DFT-LDA run on ordered NbAl0.5Ga0.5 in #43 (remark: doubtful: it includes the strain energy of another functional's geometry) finished: ΔE relative to the P2/c configuration = -15.84 meV atom⁻¹